HSE06 + SOC run on SrMgF4 (space group Cmc21, no. 36), hole-type charge carriers (remark: The holes are so heavy that they may hop rather than move in bands, which the calculation assumes) finished: (PF/τ)_max (300 K) = 16 ×10¹⁰ W/(m K² s), (PF/τ)_max (600 K) = 18 ×10¹⁰ W/(m K² s), (PF/τ)_max (900 K) = 17 ×10¹⁰ W/(m K² s)
r2SCAN+U run on huntite-type LaFe3(BO3)4 finished: shear modulus of elasticity = 54.0 GPa, modulus of elasticity in tension = 147 GPa, lateral contraction ratio ν = 0.36, D_calc = 4.36 g/cm^3, bulk modulus of elasticity = 165 GPa, Ranganathan–Ostoja-Starzewski anisotropy index = 1.5
r2SCAN+rVV10 shifted to the HSE06 gap run on AgPb5Br12 (space group C2/m) finished: calculated absorption onset relative to the band gap = 0.00 eV, threshold energy for direct absorption of 10 per micrometer = 4.30 eV, absorption coefficient at 589 nm from direct transitions = 3.2 per μm, photovoltaic efficiency limit of a 0.5 μm film from direct optical transitions = 27.8 %
r2SCAN+rVV10 run on RbHg2InI4 (space group P1, no. 1) finished: E_hull = 95 meV per atom, cohesive energy = 2.02 eV/atom, D_calc = 5.50 g/cm^3, E_form (SOC) = -0.640 eV/atom
DFT-HSE06 run on Y2NiAs2 (space group P63/mmc, no. 194) finished: calculated band gap = 0.00 eV
r2SCAN+U run on K4GdNp3O12 (space group C2/m, no. 12) finished: spin splitting between the valence band edges = 1.05 eV, onset of opposite-spin states above the bottom of the conduction band = 0.06 eV
DFT-r2SCAN run on lithiowodginite (LiTa3O8), at 300 K finished: κ_ph ∥ a = 2.9 W/(m·K), κ_lat (b axis) = 2.9 W/(m·K), lattice part of the thermal conductivity along c = 4.3 W/(m·K)
r2SCAN+rVV10 run on Sr3PdAs4 (space group Immm, no. 71) (remark: metallic, and in good metals electrons carry most of the heat) finished: ratio of bulk modulus to shear modulus = 2.05, longitudinal sound velocity = 4.21 km/s, transverse wave speed c_T = 2.29 km/s, mean sound speed = 2.55 km/s, Debye temperature θ_D = 253 K, minimum phonon thermal conductivity = 0.54 W/(m·K)
PBE0 run on monoclinic ZrO2 (space group P21/c), Ge on Zr's site next to Mg on Zr's site finished: (2−/4−) level relative to the valence band maximum = 4.40 eV
r2SCAN+rVV10 run on CsAgBi2O4 (space group C2/m, no. 12) finished: Cs 5p orbital occupancy per atom = 5.9, Cs 5p-band center vs. VBM (occupied states) = -7.59 eV, Ag 4d orbital occupancy per atom = 9.7, Ag 4d-band center vs. VBM (occupied states) = -3.07 eV, Bi 6s orbital occupancy per atom = 1.7, Bi 6s-band center vs. VBM (occupied states) = -8.62 eV
r2SCAN+rVV10 run on InTiTe2 (space group P-3m1, no. 164) finished: In 5s orbital occupancy per atom = 1.8, indium 5s band centre (filled states only, Fermi level at zero) = -4.10 eV, In 5p orbital occupancy per atom = 1.2, Ti 3d orbital occupancy per atom = 2.9, titanium 3d band centre (filled states only, Fermi level at zero) = -2.04 eV, Te 5s orbital occupancy per atom = 1.8
DFT-r2SCAN run on La2Rh4Ge3 (space group Cmce, no. 64) finished: DOS at the Fermi level = 0.42 per eV per atom
DFT-HSE06 run on K2CuVSe4 (space group Fddd, no. 70) finished: optical dielectric constant = 5.32, index of refraction = 2.31, birefringence magnitude = 0.406, reflectance R (hν < E_g) = 0.156, electronic contribution to the polarizability = 30.1 Å³ per formula unit
r2SCAN+rVV10 run on amorphous Si54Al26Y14B6 oxynitride with 45% N (remark: a learned potential made the glass) finished: isochoric specific heat capacity from harmonic phonons at 500 K = 0.857 J/(g K), isochoric specific heat capacity from harmonic phonons at 600 K = 0.911 J/(g K)
HSE06 + SOC run on Cd4BeTe5 (space group I-4) finished: S_undoped(900 K) = -570 μV/K
r2SCAN+rVV10 run on NbP4S10Cl5 (space group P-1, no. 2) finished: principal EFG component V_zz at the Nb site = -9.03 ×10²¹ V/m², EFG asymmetry (Nb) = 0.46, abs(C_Q) for Nb = 69.9 MHz, highest pure quadrupole resonance frequency of niobium = 11.4 MHz